{"formula": "NbV2SnO8", "sg": "Immm", "xc": "PBEsol", "unit cell volume [Å³]": 262.0, "number of formula units Z": 2}
{"formula": "In5Sn2Bi5", "sg": "C2/m", "xc": "r²SCAN+rVV10", "conventional cell volume (Z = 2) [Å³]": 691.9, "volume per atom [Å³]": 28.83}
{"formula": "Fr3HBr2", "sg": "P-3m1", "xc": "r²SCAN+SOC", "conventional cell volume (6 atoms) [Å³]": 276.0}
{"formula": "Ra2LuPuO6", "sg": "Fm-3m", "xc": "r²SCAN+U", "volume of the unit cell (40 atoms) [Å³]": 659.2}
{"formula": "InRuF6", "sg": "C2/m", "xc": "r²SCAN+rVV10", "volume of the unit cell (16 atoms) [Å³]": 209.3}
{"formula": "B2PSb", "sg": "R3m", "xc": "PET-OMat-S+D3(BJ) (machine-learned potential)", "volume of the conventional unit cell (hexagonal axes) [Å³]": 174.7, "number of atoms in the cell": 12, "volume per atom [Å³]": 14.56}
{"formula": "CsIn2I6", "sg": "F222", "xc": "PBE", "cell volume V (Z = 8) [Å³]": 9286}
{"formula": "Mg2Tl3As3", "sg": "P4mm", "xc": "LDA", "unit-cell volume [Å³]": 181.3, "number of atoms in the cell": 8}